- Ba2AsTaO6 in Fm-3m, no. 225: PBEsol 589 nm reflectivity 22.19 %, refractive index n (λ = 589 nm) 2.781, extinction coefficient k at 589 nm 0.006, refractive index n (λ = 193 nm) 1.780, extinction coefficient k at 193 nm 1.416
- MoVW2Se8 in P2, no. 3: r²SCAN+rVV10 589 nm reflectivity 37.19 %, refractive index n (λ = 589 nm) 3.245, extinction coefficient k at 589 nm 1.627, refractive index n (λ = 193 nm) 1.549, extinction coefficient k at 193 nm 1.978
- Cd2Sn2STe3 in P4/mmm, no. 123, constrained to the Pb2Sn2STe3 lattice: PBEsol 589 nm reflectivity 56.74 %, refractive index n (λ = 589 nm) 3.592, extinction coefficient k at 589 nm 3.482, refractive index n (λ = 193 nm) 1.328, extinction coefficient k at 193 nm 1.757
- SrCaFeGeO6 in F-43m, on the lattice of SrCaFeSnO6: BEEF-vdW 589 nm reflectivity 32.53 %, refractive index n (λ = 589 nm) 1.431, extinction coefficient k at 589 nm 1.604, refractive index n (λ = 193 nm) 2.031, extinction coefficient k at 193 nm 0.800
- NbCrMo6 in P4/mmm: PBEsol 589 nm reflectivity 66.43 %, refractive index n (λ = 589 nm) 3.994, extinction coefficient k at 589 nm 4.759, refractive index n (λ = 193 nm) 0.854, extinction coefficient k at 193 nm 3.132
- ordered Cd0.5Hg0.5O in Pmma, no. 51, 1:1 superlattice: mBEEF 589 nm reflectivity 25.84 %, refractive index n (λ = 589 nm) 2.865, extinction coefficient k at 589 nm 0.718, refractive index n (λ = 193 nm) 1.771, extinction coefficient k at 193 nm 0.947
- HfC12 in Fm-3m, no. 225: PBEsol 589 nm reflectivity 63.95 %, refractive index n (λ = 589 nm) 2.834, extinction coefficient k at 589 nm 4.093, refractive index n (λ = 193 nm) 1.525, extinction coefficient k at 193 nm 1.970
- RbKAg2Cl6 in P-1, no. 2: r²SCAN 589 nm reflectivity 7.524 %, refractive index n (λ = 589 nm) 1.421, extinction coefficient k at 589 nm 0.534, refractive index n (λ = 193 nm) 1.885, extinction coefficient k at 193 nm 0.211